| Compound | Space group | Case | Functional | Result |
|---|---|---|---|---|
| monoclinic C6N4 (TCNE) | P21/c, #14 | external pressure of 2 GPa | HSE06+D3 | distance from nitrogen to the furthest atom in its first coordination sphere 1.152 Å; dilatation ΔV/V -13.41 % |
| monoclinic Ga4NP2As | Cm, #8 | ε_[001] = -1.5%, uniaxial | r²SCAN | distance from nitrogen to the furthest atom in its first coordination sphere 2.137 Å; mean ε_trans 0.352 % |
| Ta3N5 | Cmcm | -1.5% uniaxial strain along [001] | r²SCAN | distance from nitrogen to the furthest atom in its first coordination sphere 2.266 Å; mean ε_trans 0.370 % |